{"formula": "orthorhombic Cs2SbH", "sg": "Pnma", "xc": "r2SCAN+rVV10", "average Cs Bader charge [e]": 0.72, "average Sb Bader charge [e]": -1.00, "average H Bader charge [e]": -0.44}
{"formula": "tetragonal Ba2GaBi4", "sg": "I4/mmm", "xc": "r2SCAN+rVV10", "average Ba Bader charge [e]": 1.21, "average Ga Bader charge [e]": -0.12, "average Bi Bader charge [e]": -0.57}